Computed values

With r2SCAN+rVV10, we obtain for YTe (space group P63/mmc) a calculated band gap with SOC of 0.00 eV. In the lab, YTe (Fm-3m) shows a band gap of 0 eV (a metal, no gap).
Calculations on Sc3As2Te (space group P63/mmc) with r2SCAN yield a calculated band gap with SOC of 0.00 eV.
Calculations on Ba2YPd3Sb4 (space group P-4m2) with r2SCAN+rVV10 yield a calculated band gap with SOC of 0.00 eV.
With r2SCAN, we obtain for Au2AgGe (space group Fm-3m) a calculated band gap with SOC of 0.00 eV.
Calculations on TiPd6Bi (space group P4/mmm) with r2SCAN yield a calculated band gap with SOC of 0.00 eV.
Calculations on YbSc3(BO3)4 (space group P-1) with r2SCAN yield a calculated band gap with SOC of 0.77 eV.
With r2SCAN, we obtain for Sr5AuP (space group P21/m) a calculated band gap with SOC of 0.00 eV.
Calculations on SrCaIrGa (space group R3m) with r2SCAN+rVV10 yield a calculated band gap with SOC of 0.00 eV.
Calculations on Zr2Zn3Sn (space group Fmmm) with r2SCAN yield a calculated band gap with SOC of 0.00 eV.
With r2SCAN, we obtain for HfTiNb6 (space group Cmmm) a calculated band gap with SOC of 0.00 eV.
Calculations on LaPt3Ga5 (space group Pnma) with r2SCAN yield a calculated band gap with SOC of 0.00 eV.
Calculations on Sr5Ir6O18 (space group Im-3) with HSE06 yield a calculated band gap with SOC of 0.00 eV.
Calculations on Sc4Ni2PtCu (space group R-3m) with r2SCAN yield a calculated band gap with SOC of 0.00 eV.
With r2SCAN, we obtain for TiW8 (space group I4/mmm) a calculated band gap with SOC of 0.00 eV.
Calculations on Mo2RhPt6 (space group C2/m) with r2SCAN yield a calculated band gap with SOC of 0.00 eV.
Calculations on Ag2CuSbTe4 (space group I-42m) with r2SCAN+rVV10 yield a calculated band gap with SOC of 0.00 eV.
With HSE06, we obtain for Rb3K4AgF8 (space group C2/m) a calculated band gap with SOC of 5.22 eV.
With r2SCAN, we obtain for Tl4Pa3NpO12 (space group Im-3m) a calculated band gap with SOC of 0.95 eV.
With r2SCAN, we obtain for Pd3InSb2 (space group Cmcm) a calculated band gap with SOC of 0.00 eV.
With r2SCAN, we obtain for Cu2AuZn2 (space group P4/mbm) a calculated band gap with SOC of 0.00 eV.
With r2SCAN, we obtain for YRuSb2 (space group P4/nmm) a calculated band gap with SOC of 0.00 eV.
With r2SCAN, we obtain for Co2NiIr2 (space group P-1) a calculated band gap with SOC of 0.00 eV.
With r2SCAN, we obtain for Sc2Au2Zn15 (space group R-3m) a calculated band gap with SOC of 0.00 eV.
Calculations on Bi2Mg15Cd8Se23 (space group P1) with HSEsol yield a calculated band gap with SOC of 0.79 eV, a density of 4.43 g/cm^3 and a decomposition energy ΔEd (compound minus competing phases) of 91 meV/atom.